Calculated properties

r2SCAN+rVV10 gives SrB2Se6 (space group Cmc21) an elastic constant (C44) of 7.0 GPa, an elastic constant (C55) of 5.1 GPa and an elastic constant (C66) of 29.8 GPa.

r²SCAN predicts that B2 TiAu (remark: doubtful) has a net magnetic moment of 0.6 μB/atom.

r²SCAN gives Cs2La2CeO6 (space group C2/m) an electron density of states mass of 41 m_e, an effective density of conduction states at 300 K of 6.6e+21 per cm³, a distance to the next conduction band of 0.20 eV, a hole mass of 3.6 m_e, a hole density of states mass of 7.8 m_e and an effective density of valence states at 300 K of 5.4e+20 per cm³.

HSE gives LiCa4B3N6 (space group Im-3m) a calculated least direct gap of 4.18 eV and a calculated band gap with spin-orbit coupling of 3.35 eV.